When P6Pt4Sr in C2/c, #15 is calculated with HSE06+SOC, the σ/τ (undoped, best-conducting axis, 600 K) is 0.0033 ×10¹⁸ per Ω m s, the σ/τ (undoped, best-conducting axis, 900 K) is 0.088 ×10¹⁸ per Ω m s, the electrical conductivity divided by relaxation time (undoped, second-best conducting axis, 600 K) is 0.0026 ×10¹⁸ per Ω m s, the electrical conductivity divided by relaxation time (undoped, second-best conducting axis, 900 K) is 0.069 ×10¹⁸ per Ω m s, the σ/τ (no doping, third principal direction, T = 600 K) is 0.0023 ×10¹⁸ per Ω m s and the σ/τ (no doping, third principal direction, T = 900 K) is 0.061 ×10¹⁸ per Ω m s.
When Ga5Ta6 in P6_3/mmc, #194 is calculated with DFT-r2SCAN, the Ta 5d contribution to N(E_F) in states per eV per Ta atom is 0.64, the Ga 4s contribution to N(E_F) in states per eV per Ga atom is 0.013 and the Ga 4p contribution to N(E_F) in states per eV per Ga atom is 0.20.
We ran DFT-r2SCAN on La2BiInO7 in Imma and found that its La 5d electron count per atom (filled states) is 1.1, its La 5d-band center vs. VBM (occupied states) is -2.54 eV, its La 4f electron count per atom (filled states) is 0.2, its La 4f-band center vs. VBM (occupied states) is -1.70 eV, its Bi 6s electron count per atom (filled states) is 1.0 and its Bi 6s-band center vs. VBM (occupied states) is -8.98 eV.
When tin on the phosphorus site (Sn_P) in CrVO4-type O4PV in Cmcm, #63 (on 1 of 6 sublattice sites) is calculated with DFT-r2SCAN (remark: not the ground state), the lattice parameter a is 5.352 Å, the unit-cell parameter b is 7.885 Å, the c-axis lattice parameter is 6.300 Å, the doped-site bond distance d_avg, averaged over the 4 nearest neighbours is 1.921 Å and the per-atom volume change ΔV/V_0 is 2.987 %.
When barium hexafluoropalladate(IV) (BaPdF6) in Fm-3m, #225 is calculated with SevenNet-0 (machine-learned potential), the E_form is -2.22 eV/atom.
When AgAsMgO4 in I-4, #82 is calculated with DFT-r2SCAN, the bulk-to-shear modulus ratio is 4.27, the P-wave velocity V_P is 4.54 km/s, the transverse sound velocity is 1.92 km/s, the v_m is 2.17 km/s, the Debye temp. is 259 K and the amorphous limit of the lattice thermal conductivity is 0.75 W m⁻¹ K⁻¹.
When C4GePbSi3Sn in P1, #1 is calculated with PET-OMAD-S (machine-learned potential), the Hill shear modulus is 88.91 GPa, the Young's modulus (Voigt–Reuss–Hill average) is 219.3 GPa, the highest zone-center phonon frequency of the computed cell is 765.1 1/cm, the ΔE_mix vs. I-4 GeSi4C4Sn and I-4 GePb4C4Sn is 25.07 meV atom⁻¹, the Voigt-Reuss-Hill Poisson ratio ν_VRH is 0.233 and the isotropic aggregate V_P is 6.478 km/s.
We ran DFT-r2SCAN on 2H-gallium monoarsenide and found that its single-axis rms displacement u_rms (Ga, 0 K) is 0.043 Å and its single-axis rms displacement u_rms (As, 0 K) is 0.040 Å.
We ran rev-vdW-DF2 on HfZr2In9 in Fmmm (remark: doubtful: it includes the strain energy of another functional's geometry) and found that its ΔE_mix vs. I4/mmm ZrIn3 and I4/mmm HfIn3 is -0.328 meV atom⁻¹.
When Ba2Zn(BO3)2 in C2/m is calculated with DFT-r2SCAN, the ε_s is 13.7.
When OsTeS in Pbca is calculated with r2SCAN+rVV10, the V/N is 18.7 Å3/atom.
We ran DFT-PBEsol on Bi2KMg2Rb in P4mm, #99 and found that its min. optical phonon freq. at Γ (imag. as negative) is 53.22 1/cm, its orientation-averaged phonon thermal conductivity at room temperature is 2.059 W m⁻¹ K⁻¹, its κ_ph(300 K) perpendicular to the c axis is 2.708 W m⁻¹ K⁻¹, its c-axis lattice thermal conductivity at room temperature is 0.760 W m⁻¹ K⁻¹ and its mean phonon thermal conductivity κ_ph at room temperature, excluding phonon-isotope scattering is 2.093 W m⁻¹ K⁻¹.